Computed values

CuMoO4 [I-4]; r²SCAN+U; total spin moment: 1.00 μB/formula unit
YNi5 [P6/mmm]; AM05; total spin moment: 1.36 μB/formula unit
GeCl4 [P21/c]; HSEsol; total spin moment: 0.00 μB/formula unit
Mo2O5 [I-4]; r²SCAN (remark: the magnetic order is undecided); total spin moment: 0.2 μB/formula unit
Ca4Bi2O [Pnma]; r²SCAN; total spin moment: 0.00 μB/formula unit
MnVTe3 [P2_1/m]; r²SCAN+rVV10; total spin moment: 6.01 μB/formula unit
Mg5B4 [P6/mmm]; r²SCAN; total spin moment: 0.00 μB/formula unit
MnRhBe2 [Fm-3m]; r²SCAN; total spin moment: 3.34 μB/formula unit